Calculations on TmGdMo12P7 (thulium gadolinium molybdenum phosphide) (P-6, #174) with PBE+U yield a cell volume V of 323.6 Å³ and a number of atoms in the cell of 21.
Calculations on Ga2NSb (Pmc21) with DFT-LDA yield a volume of the conventional unit cell (Z = 2) of 146.6 Å³.
Calculations on InGaAlAs3 (indium gallium aluminum arsenide) (Imm2, #44) with DFT-LDA yield a unit cell volume of 287.4 Å³, a number of atoms in the cell of 12 and a volume per atom of 23.95 Å³.
With r²SCAN+D3(BJ), we obtain for Ga2Te2S3 (C2/m, #12) a cell volume of 359.9 Å³ and a number of atoms in the cell of 14.
With r²SCAN+rVV10, we obtain for SrSc2Se4 (strontium scandium selenide) (P2/m, #10) a volume of the conventional unit cell of 188.1 Å³, a number of formula units Z of 1 and a volume per atom of 26.87 Å³.
Calculations on In2AlN3 (indium aluminum nitride) (I-4m2, #119) with PET-MAD-S 1.6 (machine-learned potential) yield a volume of the conventional unit cell of 163.9 Å³ and a number of formula units Z of 2.
With r²SCAN+D3(BJ), we obtain for HfSe2 (hafnium selenide) (R-3m, #166) a unit cell volume (hexagonal axes) of 232.5 Å³ and a number of atoms in the cell of 9.
With r²SCAN+U, we obtain for NpCl3 (neptunium chloride) (P6_3/m, #176) a conventional cell volume of 208.3 Å³ and a number of atoms in the cell of 8.